DFT results

Crystal; Space group; Theory; Result
Nb2TaHfN4; P4mm, tetragonal; DFT-PBE; volume of the unit cell (Z = 1) 88.13 Å³
HgLuKF6; Imm2, orthorhombic; DFT-r2SCAN; volume of the unit cell (Z = 2) 261.7 Å³
Ta5W4Al; P4/mmm; rMS-RPBEl; volume of the unit cell (Z = 1) 166.7 Å³
Am2BrF4; R-3m; DFT-r2SCAN; volume of the unit cell (hexagonal axes, Z = 3) 363.1 Å³